Calculated properties

formula; space group; functional; result; lab value
S2Sb2Te; R3m, rhombohedral; HSE06; "calculated direct band gap 1.05 eV; calculated band gap including spin-orbit coupling 0.71 eV; calculated lowest direct bandgap including spin-orbit interaction 0.73 eV"; -
K3LaPu2Se6; C2/m, monoclinic; HSE06; calculated direct band gap 2.56 eV; -
Cs3(HSeO4)(SeO4); P21/m; HSE06; "calculated direct band gap 5.85 eV; calculated band gap including spin-orbit coupling 5.82 eV"; -
Ni2O4Pd; Cmmm, orthorhombic; r²SCAN+U; calculated direct band gap 2.11 eV; -
Hf2TiNi4Sb4; I-42m; HSE06; "calculated direct band gap 1.08 eV; calculated band gap including spin-orbit coupling 0.72 eV; calculated lowest direct bandgap including spin-orbit interaction 1.08 eV"; -
FeLuO6Po; P-31c, trigonal; HSE06; "calculated direct band gap 2.81 eV; calculated band gap including spin-orbit coupling 2.74 eV"; -
C8H8ClN3S; P-1; HSE06; "calculated direct band gap 3.46 eV; calculated band gap including spin-orbit coupling 3.36 eV"; -
CaPo; Fm-3m; HSEsol; "calculated direct band gap 2.44 eV; theoretical density 6.09 g/cc; formation energy ΔEcp relative to the most competing phases -449 meV/atom"; density = 6.04 g/cm³ (halite type)